* PdCu$_{2}$ in I4/mmm, tetragonal: r²SCAN unit-cell volume (Z = 2) 75.78 Å³, volume per atom 12.63 Å³
* MnN in F$\bar{4}$3m, cubic: r²SCAN unit cell volume (Z = 4) 87.76 Å³
* HgAsOSe in C2, monoclinic: GGA-PBEsol volume of the unit cell (16 atoms) 334.3 Å³, volume per atom 20.90 Å³
* PdTl$_{6}$ in P4/mmm, tetragonal: GGA-PBEsol conventional cell volume 187.0 Å³, number of atoms in the cell 7, volume per atom 26.72 Å³
* Zn3Sb2As4 in P21/c: r²SCAN volume of the conventional unit cell 1855 Å³, number of formula units Z 8, volume per atom 25.76 Å³
* ZrSc$_{5}$AlAs$_{2}$ in Amm2, orthorhombic: PET-MAD-S 1.6 (machine-learned potential) unit cell volume (Z = 2) 370.2 Å³
* SrGe$_{2}$ in I4$_{1}$/amd, tetragonal: r²SCAN volume of the conventional unit cell 305.8 Å³, number of formula units Z 4, volume per atom 25.48 Å³
* Fe$_{2}$CoAl in P4/mmm, tetragonal: EAM (force field) (remark: doubtful: it relaxed to a cell whose proportions differ from the given one's by over 8%) unit-cell volume 49.64 Å³, number of formula units Z 1